| formula | symmetry | theory | result |
|---|---|---|---|
| bismuth telluride (Bi$_2$Te$_3$) | R$\bar{3}$m, #166 | vdW-DF-C09 | cell volume (hexagonal axes) 514.4 Å³; number of atoms in the cell 15 |
| W-Ag compound W$_6$Ag | Fmmm, #69 | PBEsol | cell volume 443.9 Å³; number of formula units Z 4; volume per atom 15.85 Å³ |
| GaAl3N3P | P3m1 | PBE | cell volume (8 atoms) 104.4 Å³ |
| Nb$_9$C$_3$P$_5$SBr | P3m1, #156 | r2SCAN+D4 | cell volume (Z = 1) 288.2 Å³; volume per atom 15.17 Å³ |